crystal  space group  case  functional  result
CsKBr2  P4/mmm  -  PBEsol  average linear CTE at room temperature 46.23 ppm/°C; Grüneisen coefficient at a temperature of 300 K 1.922; CP(T = 300 K) 106.72 J/(mol K); entropy at 298.15 K 224.08 J/(mol K)
orthorhombic Re3SnAs6  Fmm2  element: Sn  a learned potential, harmonic, on a structure that the potential relaxed and DFT didn't  minimum optical mode frequency at Γ from a machine-learning force field (MLFF, imaginary modes negative) 86 cm^-1; MLIP highest zone-center phonon frequency without the non-analytical correction 287 cm^-1; phonon ω_max (MLIP) 294 cm^-1; zero-point energy from a machine-learned potential 35.3 meV/atom; vibrational entropy at 298 K by a learned potential 295 J/(mol K); average vibrational frequency of Sn from a machine-learning potential 155 cm^-1
CaCu5  P6/mmm  -  PET-OMAD-S (machine-learned potential)  softest optical mode frequency at q = 0 (negative if unstable) 90.28 cm^-1; average linear CTE at room temperature 14.68 ppm/°C; Grüneisen coefficient at a temperature of 300 K 1.581; CP(T = 300 K) 144.96 J/(mol K); entropy at 298.15 K 205.62 J/(mol K)
rhombohedral K4CdP2  R-3m  element: K  r2SCAN+rVV10, harmonic  upper bound over lower bound of the lowest forbidden phonon frequency range (DFT-r2SCAN, 1 if there is none) 1.05; r2SCAN zero-point vibrational energy 23.5 meV/atom; vibrational entropy S_vib at 298 K (r2SCAN) 292.6 J/(mol K); K phonon band center from r2SCAN 102 cm^-1; potassium mean force constant ⟨F⟩ calculated with r2SCAN 27 N/m; square root of the one-axis MSD of potassium atoms at 0 K calculated with the r²SCAN functional 0.0704 angstrom